Simulation summary

r2SCAN predicts that Ba1 Cu1 Si2 Zn1 (#119) has an absorption of a small sphere in water (400 to 700 nm) of 13 μm²/μm³ and an absorption of a small sphere in water (700 to 1350 nm) of 9.1 μm²/μm³.